formula	symmetry	functional	remark	result
Sc2Ni12Si7	P-3	r2SCAN meta-GGA	-	absorption of a small sphere in water (400 to 700 nm) 17 μm²/μm³; absorption of a small sphere in water (700 to 1350 nm) 5.9 μm²/μm³
Zn5In2Te8	#119	r²SCAN's bands fitted to HSE06's (with spin-orbit coupling)	-	band gap of the bands used, in HSE06 with spin-orbit coupling 1.25 eV
KNd2NbO6	C2/m	r2SCAN meta-GGA	4f levels left out	gap slope with pressure 8.7 meV/GPa; theoretical gap slope with log volume -0.94 eV; theoretical least direct gap slope with log volume -0.85 eV; hydrostatic bulk modulus 108 GPa
InBN2	R3m	DFT (PBEsol)	doubtful: the cell is unstable against strain in DFT	elastic constant C11 -87.96 GPa; elastic constant C12 448.5 GPa; elastic constant C13 113.4 GPa; elastic constant C33 543.3 GPa; elastic constant C44 55.68 GPa